DFT results

When aluminum monotelluride [Fm-3m] (+1.5% strain applied along the [001] axis) is calculated with SCAN, the volume is 24.8 Å^3/atom.

We ran r²SCAN+rVV10 on (NH4)2PdCl6 [P21/c] and found that its second-order elastic constant C11 is 36.8 GPa, its second-order elastic constant C12 is 8.1 GPa, its second-order elastic constant C13 is 14.7 GPa, its second-order elastic constant C22 is 37.9 GPa, its second-order elastic constant C23 is 14.8 GPa and its second-order elastic constant C33 is 28.2 GPa.

When Al₃ScC₃ [P6₃/mmc] is calculated with HSE06 with spin–orbit coupling, the S_undoped(600 K) with DOS scattering is 294 μV K⁻¹ and the S_undoped(900 K) with DOS scattering is 187 μV K⁻¹.

When SnPtHo [P-62m] is calculated with r2SCAN, the phonon cutoff frequency is 187 cm-1, the phonon band centre is 110 cm-1, the T_D derived from the average phonon frequency is 211 K, the maximum phonon gap is 0 cm-1, the vibrational zero-point energy is 20.5 meV atom⁻¹ and the specific isochoric heat capacity c_v at T = 298 K is 0.152 J/g·K.

When Ga₁₂Pd₆Sr [R-3m] is calculated with r2SCAN, the ε_2 at 3 eV excluding the intraband (Drude) term is 12 and the ε_2 at 5 eV excluding the intraband (Drude) term is 6.6.

We ran r2SCAN on Rh₅NiHf₆ [Immm] and found that its heat of formation is -0.80 eV/atom.

When Zn₁₁Zr [I4₁/amd] is calculated with r2SCAN, the reflectivity (450 nm) is 67 %, the reflectivity (550 nm) is 63 %, the reflectivity (633 nm) is 61 % and the reflectivity (650 nm) is 60 %.

We ran r²SCAN+U, at the ground state's structure on GdLiRb₂H₆ [Fm-3m] and found that its estimated energy separation from the Ce³⁺ 5d state to the conduction band minimum is 0.47 eV.

We ran r2SCAN on RuNb₄ [C2/m] and found that its heat of formation is -0.15 eV/atom.

When TiV2Mo [Fm-3m] is calculated with PBEsol, the electronic DOS in a window of about ±0.2 eV centered on the Fermi energy is 1.753 states/eV per atom and the average band velocity magnitude at E_F is 3.671 10⁵ m/s.

We ran B3LYP on CdCa₂₆C₂₇Se₉ [P3m1] and found that its total magnetic moment per atom is 0.00 μB per atom.

When n-type carriers in LaSbF₈ [P2₁/m] is calculated with HSE06 with spin–orbit coupling, the (S²σ/τ)_max at T = 300 K is 4.0 ×10¹⁰ W/(m K² s), the (S²σ/τ)_max at T = 600 K is 10 ×10¹⁰ W/(m K² s) and the (S²σ/τ)_max at T = 900 K is 16 ×10¹⁰ W/(m K² s).